DFT results

Calculations on ZrIn5 [P4/mmm] with r²SCAN yield an unscreened intraband plasma energy of 5.37 eV, a lowest principal unscreened plasma frequency of 4.74 eV, an energy of the lowest plasmon mode of 12.13 eV, a −Re(ε)/Im(ε) at a wavelength of 633 nm of 0.52, a total solar absorptance of an opaque surface of 24 % and a daylight transmittance of a 10 nm film of 9 %.
Calculations on SrPd [Cmcm, no. 63] with r²SCAN yield an unscreened intraband plasma energy of 2.14 eV, a lowest principal unscreened plasma frequency of 1.87 eV, an energy of the lowest plasmon mode of 6.37 eV, a −Re(ε)/Im(ε) at a wavelength of 633 nm of 0.10, a total solar absorptance of an opaque surface of 49 % and a daylight transmittance of a 10 nm film of 39 %.
With r²SCAN, we obtain for LaPtP [P63/mmc, no. 194] an unscreened intraband plasma energy of 2.72 eV, a lowest principal unscreened plasma frequency of 1.81 eV, an energy of the lowest plasmon mode of 14.50 eV, a total solar absorptance of an opaque surface of 56 %, a daylight transmittance of a 10 nm film of 40 % and a width of the hyperbolic region of 0.00 eV.
Calculations on La2BC2 [I4/mmm, no. 139] with r²SCAN yield an unscreened intraband plasma energy of 4.29 eV, a lowest principal unscreened plasma frequency of 3.58 eV, an energy of the lowest plasmon mode of 5.60 eV, a total solar absorptance of an opaque surface of 60 %, a daylight transmittance of a 10 nm film of 69 % and a width of the hyperbolic region of 0.00 eV.
Calculations on Pd14SnSb [P4/mmm, no. 123] with r²SCAN yield an unscreened intraband plasma energy of 4.21 eV, a −Re(ε)/Im(ε) at a wavelength of 633 nm of 0.50, a total solar absorptance of an opaque surface of 32 %, a daylight transmittance of a 10 nm film of 25 %, a width of the hyperbolic region of 0.00 eV and an average interband ε₂ between 800 and 2500 nm of 45.
Calculations on ZrFe [Pm-3m, no. 221] with r²SCAN yield an unscreened intraband plasma energy of 3.83 eV, an energy of the lowest plasmon mode of 11.49 eV, a total solar absorptance of an opaque surface of 41 %, a daylight transmittance of a 10 nm film of 19 % and an average interband ε₂ between 800 and 2500 nm of 41.
With r²SCAN, we obtain for La2PtCu4Ge3 [P-4m2] an unscreened intraband plasma energy of 4.10 eV, a lowest principal unscreened plasma frequency of 3.11 eV, an energy of the lowest plasmon mode of 14.15 eV, a −Re(ε)/Im(ε) at a wavelength of 633 nm of 0.27, a total solar absorptance of an opaque surface of 42 % and a daylight transmittance of a 10 nm film of 30 %.
Calculations on Ni5Al2 [Cccm, no. 66] with r²SCAN yield an unscreened intraband plasma energy of 2.90 eV, a lowest principal unscreened plasma frequency of 2.56 eV, an energy of the lowest plasmon mode of 16.86 eV, a −Re(ε)/Im(ε) at a wavelength of 633 nm of 0.49, a total solar absorptance of an opaque surface of 36 % and a daylight transmittance of a 10 nm film of 25 %.
Calculations on SrNiAl9 [P63/mmc, no. 194] with r²SCAN yield an unscreened intraband plasma energy of 4.58 eV, a lowest principal unscreened plasma frequency of 4.40 eV, an energy of the lowest plasmon mode of 14.87 eV, a −Re(ε)/Im(ε) at a wavelength of 633 nm of 0.29, a total solar absorptance of an opaque surface of 30 % and a daylight transmittance of a 10 nm film of 11 %.
With r²SCAN, we obtain for Sc6RuIn5 [Cmmm, no. 65] an unscreened intraband plasma energy of 2.00 eV, a lowest principal unscreened plasma frequency of 1.83 eV, an energy of the lowest plasmon mode of 12.95 eV, a total solar absorptance of an opaque surface of 44 %, a daylight transmittance of a 10 nm film of 24 % and a width of the hyperbolic region of 0.00 eV.
With r²SCAN, we obtain for NiZn4 [I4/m, no. 87] an unscreened intraband plasma energy of 6.43 eV, a lowest principal unscreened plasma frequency of 6.31 eV, an energy of the lowest plasmon mode of 13.41 eV, a −Re(ε)/Im(ε) at a wavelength of 633 nm of 0.29, a total solar absorptance of an opaque surface of 31 % and a daylight transmittance of a 10 nm film of 16 %.
Calculations on BaSr2Zn9 [R-3m, no. 166] with r²SCAN yield an unscreened intraband plasma energy of 4.43 eV, a lowest principal unscreened plasma frequency of 3.92 eV, an energy of the lowest plasmon mode of 10.86 eV, a −Re(ε)/Im(ε) at a wavelength of 633 nm of 1.5, a total solar absorptance of an opaque surface of 27 % and a daylight transmittance of a 10 nm film of 34 %.
Calculations on LiVTe2 [C2/m, no. 12] with r²SCAN yield an unscreened intraband plasma energy of 1.76 eV, a lowest principal unscreened plasma frequency of 0.99 eV, an energy of the lowest plasmon mode of 16.89 eV, a total solar absorptance of an opaque surface of 67 %, a daylight transmittance of a 10 nm film of 46 % and a width of the hyperbolic region of 0.00 eV.
With r²SCAN, we obtain for Nb6FeGa2 [P-62m, no. 189] an unscreened intraband plasma energy of 3.56 eV, a lowest principal unscreened plasma frequency of 2.40 eV, an energy of the lowest plasmon mode of 19.70 eV, a total solar absorptance of an opaque surface of 40 %, a daylight transmittance of a 10 nm film of 18 % and a width of the hyperbolic region of 0.00 eV.
With r²SCAN, we obtain for Mn3Ru4Al [Pmmm] an unscreened intraband plasma energy of 4.17 eV, a lowest principal unscreened plasma frequency of 3.40 eV, an energy of the lowest plasmon mode of 15.50 eV, a total solar absorptance of an opaque surface of 38 %, a daylight transmittance of a 10 nm film of 17 % and a width of the hyperbolic region of 0.00 eV.
Calculations on BiRh2Se2 [P21/m, no. 11] with r²SCAN yield an unscreened intraband plasma energy of 3.03 eV, a lowest principal unscreened plasma frequency of 2.07 eV, an energy of the lowest plasmon mode of 18.97 eV, a total solar absorptance of an opaque surface of 47 %, a daylight transmittance of a 10 nm film of 25 % and a width of the hyperbolic region of 0.00 eV.